{"formula": "BaRuAl4", "sg": "Pmma", "xc": "r²SCAN", "optical absorption per unit volume of a small spherical particle in water between 400 and 700 nm [μm²/μm³]": 15, "optical absorption per unit volume of a small spherical particle in water between 700 and 1350 nm [μm²/μm³]": 8.5}
{"formula": "Er2ReC2", "sg": "Pnma", "xc": "r²SCAN", "optical absorption per unit volume of a small spherical particle in water between 400 and 700 nm [μm²/μm³]": 15, "optical absorption per unit volume of a small spherical particle in water between 700 and 1350 nm [μm²/μm³]": 6.6}
{"formula": "Sc2NiGe2", "sg": "P4/mbm", "xc": "r²SCAN", "optical absorption per unit volume of a small spherical particle in water between 400 and 700 nm [μm²/μm³]": 13, "optical absorption per unit volume of a small spherical particle in water between 700 and 1350 nm [μm²/μm³]": 5.3}
{"formula": "YCoAl11", "sg": "C2/m", "xc": "r²SCAN", "optical absorption per unit volume of a small spherical particle in water between 400 and 700 nm [μm²/μm³]": 8.3, "optical absorption per unit volume of a small spherical particle in water between 700 and 1350 nm [μm²/μm³]": 2.3}
{"formula": "DyCoSi2", "sg": "Cmcm", "xc": "r²SCAN", "optical absorption per unit volume of a small spherical particle in water between 400 and 700 nm [μm²/μm³]": 16, "optical absorption per unit volume of a small spherical particle in water between 700 and 1350 nm [μm²/μm³]": 8.0}
{"formula": "Sc5Au4In", "sg": "P4/mmm", "xc": "r²SCAN", "optical absorption per unit volume of a small spherical particle in water between 400 and 700 nm [μm²/μm³]": 22, "optical absorption per unit volume of a small spherical particle in water between 700 and 1350 nm [μm²/μm³]": 9.5}
{"formula": "Sc2ZrCu4Si4", "sg": "Immm", "xc": "r²SCAN", "optical absorption per unit volume of a small spherical particle in water between 400 and 700 nm [μm²/μm³]": 12, "optical absorption per unit volume of a small spherical particle in water between 700 and 1350 nm [μm²/μm³]": 5.5}
{"formula": "Ta2Nb6Mo", "sg": "P-1", "xc": "r²SCAN", "optical absorption per unit volume of a small spherical particle in water between 400 and 700 nm [μm²/μm³]": 13, "optical absorption per unit volume of a small spherical particle in water between 700 and 1350 nm [μm²/μm³]": 4.6}
{"formula": "La4MgZn5", "sg": "P4/mmm", "xc": "r²SCAN", "optical absorption per unit volume of a small spherical particle in water between 400 and 700 nm [μm²/μm³]": 19, "optical absorption per unit volume of a small spherical particle in water between 700 and 1350 nm [μm²/μm³]": 4.0}
{"formula": "Hf2AlSi3", "sg": "Amm2", "xc": "r²SCAN", "optical absorption per unit volume of a small spherical particle in water between 400 and 700 nm [μm²/μm³]": 9.5, "optical absorption per unit volume of a small spherical particle in water between 700 and 1350 nm [μm²/μm³]": 4.8}
{"formula": "β-LuAlB4", "xc": "r²SCAN", "optical absorption per unit volume of a small spherical particle in water between 400 and 700 nm [μm²/μm³]": 17, "optical absorption per unit volume of a small spherical particle in water between 700 and 1350 nm [μm²/μm³]": 5.7}
{"formula": "Sr2CaPd4As3", "sg": "P-4m2", "xc": "r²SCAN", "optical absorption per unit volume of a small spherical particle in water between 400 and 700 nm [μm²/μm³]": 16, "optical absorption per unit volume of a small spherical particle in water between 700 and 1350 nm [μm²/μm³]": 8.7}
{"formula": "Co8Pd", "sg": "I4/mmm", "xc": "r²SCAN", "optical absorption per unit volume of a small spherical particle in water between 400 and 700 nm [μm²/μm³]": 14, "optical absorption per unit volume of a small spherical particle in water between 700 and 1350 nm [μm²/μm³]": 3.7}
{"formula": "Ti2MoIn", "sg": "P4/mmm", "xc": "r²SCAN", "optical absorption per unit volume of a small spherical particle in water between 400 and 700 nm [μm²/μm³]": 9.1, "optical absorption per unit volume of a small spherical particle in water between 700 and 1350 nm [μm²/μm³]": 3.9}
{"formula": "TiRhIr4", "sg": "Cmmm", "xc": "r²SCAN", "optical absorption per unit volume of a small spherical particle in water between 400 and 700 nm [μm²/μm³]": 7.4, "optical absorption per unit volume of a small spherical particle in water between 700 and 1350 nm [μm²/μm³]": 2.8}
{"formula": "La3Ru2Ga7", "sg": "Cmmm", "xc": "r²SCAN", "optical absorption per unit volume of a small spherical particle in water between 400 and 700 nm [μm²/μm³]": 13, "optical absorption per unit volume of a small spherical particle in water between 700 and 1350 nm [μm²/μm³]": 5.3}
{"formula": "Ti6Sn2C", "sg": "Fm-3m", "xc": "r²SCAN", "optical absorption per unit volume of a small spherical particle in water between 400 and 700 nm [μm²/μm³]": 14, "optical absorption per unit volume of a small spherical particle in water between 700 and 1350 nm [μm²/μm³]": 5.7}
{"formula": "CaY2Ag", "sg": "P4mm", "xc": "r²SCAN", "optical absorption per unit volume of a small spherical particle in water between 400 and 700 nm [μm²/μm³]": 27, "optical absorption per unit volume of a small spherical particle in water between 700 and 1350 nm [μm²/μm³]": 6.9}
{"formula": "TaPd5As", "sg": "P4/mmm", "xc": "r²SCAN", "optical absorption per unit volume of a small spherical particle in water between 400 and 700 nm [μm²/μm³]": 11, "optical absorption per unit volume of a small spherical particle in water between 700 and 1350 nm [μm²/μm³]": 3.4}
{"formula": "Pr2Ru3Ge5", "sg": "Ibam", "xc": "r²SCAN", "optical absorption per unit volume of a small spherical particle in water between 400 and 700 nm [μm²/μm³]": 12, "optical absorption per unit volume of a small spherical particle in water between 700 and 1350 nm [μm²/μm³]": 5.2}
{"formula": "GdZrAu2Ga2", "sg": "P-6m2", "xc": "r²SCAN", "optical absorption per unit volume of a small spherical particle in water between 400 and 700 nm [μm²/μm³]": 14, "optical absorption per unit volume of a small spherical particle in water between 700 and 1350 nm [μm²/μm³]": 4.2}
{"formula": "Sr2PdGa4Ge3", "sg": "P-4m2", "xc": "r²SCAN", "optical absorption per unit volume of a small spherical particle in water between 400 and 700 nm [μm²/μm³]": 14, "optical absorption per unit volume of a small spherical particle in water between 700 and 1350 nm [μm²/μm³]": 4.7}
{"formula": "IrAg2Zn8", "sg": "Immm", "xc": "r²SCAN", "optical absorption per unit volume of a small spherical particle in water between 400 and 700 nm [μm²/μm³]": 15, "optical absorption per unit volume of a small spherical particle in water between 700 and 1350 nm [μm²/μm³]": 4.4}
{"formula": "YRh2GaGe", "sg": "I4mm", "xc": "r²SCAN", "optical absorption per unit volume of a small spherical particle in water between 400 and 700 nm [μm²/μm³]": 21, "optical absorption per unit volume of a small spherical particle in water between 700 and 1350 nm [μm²/μm³]": 5.8}